Simulation summary

Compound  Space group  System  Method  Remark  Result
m-ZrO2  -  La-N pair (La_Zr–N_O)  r2SCAN meta-GGA  -  metastable (3+/2+) level relative to the valence band maximum 0.97 eV; metastable (2+/+) level relative to the valence band maximum 0.70 eV; metastable (0/−) level relative to the valence band maximum 1.63 eV; metastable (−/2−) level relative to the valence band maximum 1.40 eV
Si2N2O  Cmc21  B on Si's site next to a vacancy of N  HSE06 hybrid DFT  B_Si–v_N can rearrange into a lower defect  metastable (+/0) level relative to the valence band maximum 0.65 eV; metastable (+/0) level's depth below the conduction band minimum 5.96 eV; metastable (0/−) level relative to the valence band maximum 5.42 eV; metastable (0/−) level's depth below the conduction band minimum 1.19 eV; metastable (−/2−) level relative to the valence band maximum 5.24 eV; metastable (−/2−) level's depth below the conduction band minimum 1.36 eV
cubic AlAs  -  Si-Te pair (Si_Al–Te_As)  r2SCAN meta-GGA  -  metastable (2+/+) level relative to the valence band maximum 1.27 eV; metastable (+/0) level relative to the valence band maximum 0.89 eV
zinc-blende ZnS  F-43m  Al on Zn's site next to a vacancy of Zn  HSE06 hybrid DFT  -  metastable (0/−) level relative to the valence band maximum 0.55 eV; metastable (0/−) level's depth below the conduction band minimum 2.82 eV
rutile GeO2  P42/mnm, No. 136  Sb-vacancy pair (Sb_Ge–V_Ge)  r2SCAN meta-GGA  the host may rearrange around Sb_Ge–v_Ge(+3); a lower state of Sb_Ge–v_Ge(+3) may be missing  metastable (3+/2+) level relative to the valence band maximum 0.15 eV
2H-AlN  -  B-vacancy pair (B_Al–V_N)  r2SCAN meta-GGA  B_Al–v_N(-3) can rearrange into a lower defect; B_Al–v_N can rearrange into a lower defect  metastable (2−/3−) level relative to the valence band maximum 4.85 eV
zircon (ZrSiO4)  -  Al-P pair (Al_Si–P_Si)  r2SCAN meta-GGA  -  metastable (0/−) level relative to the valence band maximum 5.26 eV; metastable (−/2−) level relative to the valence band maximum 4.75 eV
α-quartz SiO2  P3221  interstitial Li  HSE06 hybrid DFT  the host may rearrange around Li_i(-1)  metastable (0/−) level relative to the valence band maximum 6.10 eV; metastable (0/−) level's depth below the conduction band minimum 1.69 eV
sphalerite ZnTe  -  P-vacancy pair (P_Te–V_Te)  HSE06 hybrid DFT  the host may rearrange around P_Te–v_Te(-1); P_Te–v_Te can rearrange into a lower defect  metastable (0/−) level relative to the valence band maximum 0.80 eV; metastable (0/−) level's depth below the conduction band minimum 1.43 eV
wurtzite GaN  P63mc, No. 186  Cd-vacancy pair (Cd_Ga–V_Ga)  HSE06 hybrid DFT  Cd_Ga–v_Ga can rearrange into a lower defect  metastable (−/2−) level relative to the valence band maximum 1.72 eV; metastable (−/2−) level's depth below the conduction band minimum 1.48 eV
monoclinic HfO2  -  In-Mg pair (In_Hf–Mg_Hf)  r2SCAN meta-GGA  -  metastable (−/2−) level relative to the valence band maximum 1.15 eV; metastable (2−/3−) level relative to the valence band maximum 0.61 eV